When YFe2Ge2 (#139) ((001) in-plane biaxial strain of +2.25%) is calculated with PBEsol+DMFT, the Sommerfeld parameter γ is 15.645 mJ/(mol K²). As measured, unstrained YFe2Ge2 (ThCr2Si2 type, I4/mmm) has a Sommerfeld coefficient of 100 mJ/(mol K²) (heat capacity).
We ran PBEsol+DMFT on Ta6FeP2 (#189) and found that its Sommerfeld parameter γ is 18.054 mJ/(mol K²).
We ran PBEsol+DMFT on LaY2Co4Ga2 (#12) (ε_[001] = +0.75%, uniaxial) and found that its Sommerfeld parameter γ is 37.917 mJ/(mol K²).
We ran PBEsol+DMFT on the (001) surface plane of HfNi4P2 (#136) (film thickness 3.5 Å) and found that its Sommerfeld parameter γ is 21.301 mJ/(mol K²).
We ran PBEsol+DMFT on Hf2VGe2 (#127) and found that its Sommerfeld parameter γ is 7.430 mJ/(mol K²).
When YFe2AsP (#42) is calculated with PBEsol+DMFT, the Sommerfeld parameter γ is 7.190 mJ/(mol K²).
When YNiSiN (#129) is calculated with PBEsol+DMFT, the Sommerfeld parameter γ is 4.428 mJ/(mol K²).
We ran PBEsol+DMFT on Pd3Ge (#225) and found that its Sommerfeld parameter γ is 3.896 mJ/(mol K²).
We ran PBEsol+DMFT on Hf6CrSn2 (#189) and found that its Sommerfeld parameter γ is 21.951 mJ/(mol K²).
When Mn2Fe (C2/c) is calculated with PBEsol+DMFT, the Sommerfeld parameter γ is 10.728 mJ/(mol K²).
When RhAgCu5Al (#25) (under +3.38% shear between [010] and [001]) is calculated with PBEsol+DMFT, the Sommerfeld parameter γ is 7.776 mJ/(mol K²).
When Sc4RuZnGa2 (#166) is calculated with PBEsol+DMFT, the Sommerfeld parameter γ is 10.232 mJ/(mol K²).
When Pd3CuO (#221) is calculated with PBEsol+DMFT, the Sommerfeld parameter γ is 11.070 mJ/(mol K²).
When HfV2N (#36) (at the lattice parameters of HfTi2N) is calculated with PBEsol+DMFT, the Sommerfeld parameter γ is 12.060 mJ/(mol K²).
We ran PBEsol+DMFT on FeAlSi2 (#63) and found that its Sommerfeld parameter γ is 4.548 mJ/(mol K²).
When Co4Ni5 (#139) is calculated with PBEsol+DMFT, the Sommerfeld parameter γ is 189.99 mJ/(mol K²).
When Ru2CoPt4Cu (#123) (-1.5% biaxial strain parallel to (001), zero out-of-plane strain) is calculated with PBEsol+DMFT, the Sommerfeld parameter γ is 74.048 mJ/(mol K²).
We ran PBEsol+DMFT on Co2Ni2Cu (P-3m1) and found that its Sommerfeld parameter γ is 56.25 mJ/(mol K²).
We ran PBEsol+DMFT on Sc4RhAg3 (P4/mmm) and found that its Sommerfeld parameter γ is 15.112 mJ/(mol K²).
We ran PBEsol+DMFT on orthorhombic bismuth nickel oxide (BiNiO3) (remark: doubtful: the result may owe much to the strain of another method's geometry) and found that its Sommerfeld parameter γ is 13.185 mJ/(mol K²).
When Ba2CoAgN (#123) is calculated with PBEsol+DMFT, the Sommerfeld parameter γ is 26.035 mJ/(mol K²).
When Pt2NiAl3 (P-4m2) (at 16 GPa) is calculated with PBEsol+DMFT, the Sommerfeld parameter γ is 7.632 mJ/(mol K²).
When TiNb3W3Al (#146) (ε_[11-20] = +0.75%, uniaxial) is calculated with PBEsol+DMFT, the Sommerfeld parameter γ is 9.056 mJ/(mol K²).
When MnNi2Al4 (R-3m) is calculated with PBEsol+DMFT, the Sommerfeld parameter γ is 58.954 mJ/(mol K²).